DFT results

Task: estimate the r2SCAN result for NaLu2NF4 (space group C2/c).
Answer: unit cell volume 458.2 Å³ and number of atoms in the cell 32

Q: What does rev-vdW-DF2 give for trigonal ordered W$_{0.5}$Mo$_{0.5}$Se$_{0.5}$Te$_{1.5}$ (space group P3m1)?
A: The conventional cell volume is 144.6 Å³, the number of atoms in the cell is 6 and the volume per atom is 24.10 Å³.

Task: estimate the rev-vdW-DF2 result for hexagonal H1 N3 W2 (space group P6$_3$/mmc).
Answer: conventional cell volume 112.7 Å³ and number of atoms in the cell 12

Q: What does r2SCAN give for trigonal Al4 O9 Sb2 (space group P-3)?
A: The conventional cell volume (30 atoms) is 380.7 Å³.

Q: What does r2SCAN give for orthorhombic Ge1 N1 Zr3 (space group Cmcm)?
A: The volume of the unit cell (20 atoms) is 337.8 Å³.

Task: estimate the SevenNet-0 (machine-learned potential) result for CuScF4 (space group R-3m).
Answer: cell volume (hexagonal axes) 225.9 Å³ and number of formula units Z 3

Q: What does r²SCAN+U give for tetragonal Cu2 H12 N4 O4 S1 (space group I-42d)?
A: The unit cell volume is 893.3 Å³ and the number of formula units Z is 4.

Q: What does PBE+U give for Mg3MnV8O16 (space group Cm)?
A: The conventional cell volume is 634.5 Å³ and the number of atoms in the cell is 56.

Task: estimate the PBEsol result for tetragonal Bi1 F5 K2 O1 (space group I4mm).
Answer: volume of the unit cell 340.7 Å³ and number of atoms in the cell 18

Q: What does r2SCAN give for monoclinic C2 Zr7 (space group C2/m)?
A: The volume of the unit cell (Z = 2) is 352.8 Å³.

Task: estimate the r²SCAN+rVV10 result for WTe2 (space group Pmn21).
Answer: volume of the conventional unit cell (12 atoms) 316.0 Å³ and volume per atom 26.33 Å³

Task: estimate the BEEF-vdW result for orthorhombic C2 Hf1 Si1 (space group Pmn2$_1$).
Answer: volume of the unit cell (Z = 2) 91.97 Å³

Task: estimate the r2SCAN result for C14 YRu$_2$.
Answer: conventional cell volume (12 atoms) 211.6 Å³

Task: estimate the HSE06+D3(BJ) result for dehydroxylated pyrophyllite (Al$_2$Si$_4$O$_{11}$) (space group P-1).
Answer: unit cell volume 216.5 Å³ and number of formula units Z 1

Q: What does PBE give for rhombohedral Se3 Sr2 Tl2 (space group R-3m)?
A: The volume of the unit cell (hexagonal axes, Z = 3) is 695.7 Å³.

Task: estimate the LDA result for orthorhombic Au1 Br4 Ga1 (space group Cmmm).
Answer: unit-cell volume 308.5 Å³ and number of atoms in the cell 12

Task: estimate the r²SCANh result for Ra2AcSbO6 (space group R3).
Answer: unit cell volume (hexagonal axes) 552.6 Å³ and number of formula units Z 3

Q: What does r2SCAN give for tetragonal La1 Ru2 Si2 (space group I4/mmm)?
A: The volume of the unit cell is 178.4 Å³ and the number of formula units Z is 2.

Q: What does r2SCAN give for rhombohedral Al4 Ge5 Pt1 (space group R-3m)?
A: The unit cell volume (hexagonal axes) is 1243 Å³ and the number of formula units Z is 6.

Q: What does r2SCAN give for orthorhombic Ga6 Ni2 Zr3 (space group Pmmn)?
A: The volume of the conventional unit cell is 352.7 Å³, the number of formula units Z is 2 and the volume per atom is 16.03 Å³.

Q: What does r2SCAN give for triclinic Gd5 O16 Rb17 (space group P-1)?
A: The unit cell volume (76 atoms) is 1874 Å³.

Q: What does mBEEF give for orthorhombic In1 La3 Tl1 (space group Imm2)?
A: The volume of the conventional unit cell (10 atoms) is 321.3 Å³.

Task: estimate the HSE06 result for tetragonal Mo2 Ni1 O6 (space group P4$_2$/mnm).
Answer: unit-cell volume (Z = 2) 191.2 Å³

Q: What does LAK give for rhombohedral Al2 Ga3 P4 Sb1 (space group R3m)?
A: The unit-cell volume (hexagonal axes) is 678.3 Å³ and the number of formula units Z is 3.